DFT results

CrIn2BaF8 in P-1, #2 / r²SCAN+U / electron mass 4° off the ab-plane normal: 0.65 m_0 / electron effective mass at 20° from the b axis: 0.76 m_0 / electron effective mass me* at 4° to [1−10]: 2.0 m_0
InAlY2O6 in Cm, #8, (100) in-plane biaxial strain of -2% / DFT-HSE06 / theoretical smallest direct gap: 4.546 eV / strain-induced change in total energy: 9.365 meV per atom / average in-plane stress (tensile positive): -6.009 GPa
CuNd3SiS7 in P63, #173, 300 K / DFT-r2SCAN / κ_lat (a axis): 2.4 W/(m K) / b-axis lattice thermal conductivity: 2.4 W/(m K) / lattice part of the thermal conductivity along c: 3.3 W/(m K)
MnPO4 in Pnma, (101) surface, ending in 2 O over O / r²SCAN+U / offset of occupied surface levels above the VB edge: 0.23 eV / unoccupied surface-state position below the conduction band edge: 0.62 eV / azimuthally averaged tensile surface stress: 0.4 N/m